AuS2I (#20); LDA; unit cell volume: 432.7 Å³; number of formula units Z: 4
CrLu3O6 (#206); r2SCAN+U; cell volume: 1028 Å³; number of formula units Z: 8
PbSi3 (#160); WC; conventional cell volume (hexagonal axes, 12 atoms): 291.4 Å³
L12 Co3Nb (#221); PBE; unit cell volume (4 atoms): 47.81 Å³
ZnIn2S4 (P21/m); r2SCAN+rVV10; conventional cell volume (14 atoms): 320.0 Å³
In2ScTe4 (#65); r²SCAN; unit cell volume: 447.6 Å³; number of atoms in the cell: 14
Au4CuY (#160); PET-MAD-S 1.6 (machine-learned potential); unit cell volume (hexagonal axes): 333.9 Å³; number of atoms in the cell: 18
MoCo7 (P-6m2); r²SCAN (remark: doubtful); unit-cell volume: 89.09 Å³; number of atoms in the cell: 8
TaWNbSi6 (#107); r²SCAN; unit cell volume: 255.0 Å³; number of formula units Z: 2
ScInN2 (#33); PBEsol; unit cell volume (16 atoms): 236.2 Å³; volume per atom: 14.76 Å³
HfFe2Si2 (#57); MACE-MPA-0 (machine-learned potential); unit cell volume: 255.4 Å³; number of formula units Z: 4; volume per atom: 12.77 Å³
defect chalcopyrite Ga2ZnS4 (#82); r2SCAN+rVV10; unit-cell volume (Z = 2): 288.0 Å³